DFT results

At the r2SCAN meta-GGA level, Zr4InC2 in R-3m shows a real part of the dielectric constant at a wavelength of 633 nm of 1.7 and an imaginary relative permittivity (2nk) at 633 nm of 19.